ordered BaZr<sub>0.5</sub>Ti<sub>0.5</sub>O<sub>3</sub> (Fm-3m, cubic), -0.75% axial strain in the [111] direction | TM | E(ε) − E(0) 0.700 meV atom⁻¹ | uniaxial stress σ (positive in tension) -1.928 GPa
BCuF<sub>5</sub> (P-1, triclinic) | r²SCAN+U+rVV10 | compression modulus 21 GPa
ordered Zn<sub>0.5</sub>Cd<sub>0.5</sub>SnP<sub>1.5</sub>Sb<sub>0.5</sub> (P1, triclinic) | LDA | computed direct band gap 0.296 eV
FeN (iron mononitride) (F-43m, cubic), (110)-oriented surface | r²SCAN | surface energy σ 1.72 J m-2
Rb2PuI2Br4 (C2/m) | r²SCAN+rVV10 shifted to the HSE06 gap | computed onset–gap separation (E<sub>onset</sub> − E<sub>gap</sub>) 0.08 eV | E<sub>onset</sub> (direct absorption, α = 10/μm) 2.79 eV | α<sub>dir</sub>(589 nm) 2.7 per μm | η<sub>max</sub> of an ideal 0.5 μm thick solar cell (direct transitions only) 21.4 %
Im-3m Cr (100) deposited on P6<sub>3</sub>/m Si<sub>3</sub>N<sub>4</sub> (10-10) | r²SCAN+rVV10 (remark: this method failed a lab check: work of separation) | work of separation W<sub>sep</sub> 2.88 J m-2
Ge<sub>2</sub>TaTi<sub>2</sub> (P4/mbm, tetragonal), neutral V<sub>Ti</sub> defect, Ti-rich | r²SCAN | energy of formation 3.29 eV
TaW4 (I4/m) | r²SCAN | interband part of Im ε(ω) at a photon energy of 3 eV 19 | interband part of Im ε(ω) at a photon energy of 5 eV 19
KYCuS3 (P21/m) | r²SCAN+rVV10 | 4d-projected local density of states at the Fermi level per eV per yttrium atom 0.084 | 3d-projected local density of states at the Fermi level per eV per copper atom 0.94 | 3p-projected local density of states at the Fermi level per eV per sulfur atom 0.71
GaN covered by Lu<sub>0.8</sub>Sc<sub>0.2</sub>O<sub>1.5</sub> | r²SCAN with hybrid band edges (remark: a learned potential made the glass) | hole injection barrier 1.394 eV
WO3 (P63/mcm) | r²SCAN | net spin moment 0.00 μ_B/atom
La2Ni4InP3 (P-4m2) | HSE06 | computed E<sub>g</sub>^SOC 0.00 eV